Computed values

Q: What does r²SCAN give for Ru3OsTe4Se4 in C2/m?
A: The mean distance from Os to its 6 nearest neighbours is 2.573 Å and the mean distance from Ru to its 6 nearest neighbours is 2.563 Å.